First-principles data

DFT (PBEsol) run on La2NiSb (space group Amm2, No. 38), in the Sc2NiSb lattice finished: lowest ω_opt(Γ) (< 0 if imaginary) = 40.44 cm⁻¹
r²SCAN+SOC run on Sn2TeS6 (space group P-31m, No. 162), hole-type charge carriers (remark: The undoped crystal's own electrons and holes change the coefficient by 10 μV/K or more up to 10¹⁸ per cm³ at 900 K, and the second set's often at heavier doping and lower temperature too. Those values hang on the gap, and on giving electrons and holes the same relaxation time. r2SCAN usually makes a gap too narrow. HSE06 gives these bands a gap of 1.36 eV) finished: Seebeck coefficient (1e+18 cm⁻³ doping, 900 K) = 310 μV K⁻¹, Seebeck coefficient (1e+19 cm⁻³ doping, 900 K) = 480 μV K⁻¹, Seebeck coefficient (1e+20 cm⁻³ doping, 900 K) = 293 μV K⁻¹, Seebeck coefficient (1e+21 cm⁻³ doping, 900 K) = 122 μV K⁻¹
r2SCAN meta-GGA run on TaCoB3 (space group Cmcm, No. 63) finished: L* value = 79, colour parameter a* = 1, CIE 1976 b* coordinate = 5, colour coordinate C* (CIELAB) = 5
r²SCAN+SOC run on BaSnGe (space group P3m1, No. 156) finished: bandgap (r2SCAN, SOC included) = 0.06 eV
r2SCAN meta-GGA run on La2Mg3Al (space group R-3m, No. 166) finished: formation energy = -0.2 eV atom⁻¹
r2SCAN meta-GGA run on Sr3CaSn12 (space group P4/mmm) finished: avg. Bader vol. (Sr) = 18.8 Å3, avg. Bader vol. (Ca) = 14.6 Å3, avg. Bader vol. (Sn) = 31.4 Å3
r2SCAN meta-GGA run on BaPd3P2 (space group C2/m, No. 12) finished: principal component of the electric field gradient at the barium site = -8.72 ×10²¹ V/m², ηQ(Ba) = 0.16, Ba quadrupolar coupling magnitude = 49.8 MHz, highest nuclear quadrupole resonance frequency of barium = 25.0 MHz
r²SCAN+rVV10 run on RbLi2InBr5Cl (space group P1), at 2 GPa finished: average volume per atom = 28 Å³ per atom
r²SCAN+rVV10 with HSE06 band edges run on Mg2BrCl3 (space group R-3m, No. 166), Mg_i defect (remark: further charges may be stable) finished: no. of unpaired e⁻ (charge +2) = 0.00, no. of unpaired e⁻ (charge +1) = 1, no. of unpaired e⁻ (charge 0) = 0.00
r²SCAN+U run on Mn3Sn3Te2O16 (space group Cm, No. 8) finished: bulk/shear modulus ratio = 2.19, longitudinal wave velocity = 5.72 km s⁻¹, vt = 3.05 km s⁻¹, mean sound velocity vm = 3.40 km s⁻¹, Debye temperature (ΘD) = 433 K, minimum lattice contribution to the thermal conductivity = 1.2 W/m-K
HSE06 hybrid DFT run on Ca3Mg6SnGeSi3 (space group P63, No. 173) finished: calculated minimum direct band gap = 0.60 eV
r²SCAN+U run on Mn2TiO4 (space group P4322), at 300 K finished: phonon frequency at 50% of cumulative κ_lat (grain size 100 nm) = 66 cm⁻¹, phonon frequency at 90% of cumulative κ_lat (grain size 100 nm) = 168 cm⁻¹